First-principles data

compound & symmetry & theory & result \\
\hline
ScMnMg3N4 & P2/c & r²SCAN & volume of the unit cell 428.8 Å³; number of formula units Z 4 \\
LuY3S3O4 & Amm2 & r²SCAN & unit cell volume (22 atoms) 366.6 Å³ \\
C14 Cr2Ti & - & HSE & unit cell volume (12 atoms) 155.7 Å³ \\
ZrSnS4 & Imma & GGA-PBE & volume of the conventional unit cell (Z = 4) 587.3 Å³ \\
MgBa3C4N8 & R-3m & r²SCAN & unit cell volume (hexagonal axes, Z = 3) 838.7 Å³; volume per atom 17.47 Å³ \\
SrHOBr & P6_3mc & r²SCAN & volume of the conventional unit cell 161.2 Å³; number of atoms in the cell 8 \\
CsRb4H5 & R-3m & r²SCAN & unit-cell volume (hexagonal axes, 30 atoms) 842.1 Å³ \\
PdPtTe3Se & P3m1 & r²SCAN & unit-cell volume 144.8 Å³; number of formula units Z 1; volume per atom 24.13 Å³ \\
Cu4NiO5 & C2/m & r²SCAN & unit-cell volume (20 atoms) 197.4 Å³ \\
MgScHfN3 & C2/m & r²SCAN & cell volume V 270.5 Å³; number of formula units Z 4 \\
Dy2O2Te & P-3m1 & GGA-PBE & volume of the conventional unit cell 95.85 Å³; number of formula units Z 1 \\
Ga2Mg4AsPN8 & Pm & LDA & unit cell volume 180.6 Å³; number of formula units Z 1 \\
Cr2MnO5 & Cmcm & r²SCAN+rVV10 & unit cell volume 333.4 Å³; number of formula units Z 4; volume per atom 10.42 Å³ \\
SnIn & Pm-3m & GGA-PBEsol & conventional cell volume 52.26 Å³; number of atoms in the cell 2 \\
ε-InAu3 & - & LDA & unit cell volume 140.4 Å³; number of atoms in the cell 8 \\
HfMgO3 & C2/m & SevenNet-0+D3(BJ) (machine-learned potential) & cell volume 250.4 Å³; number of formula units Z 4; volume per atom 12.52 Å³ \\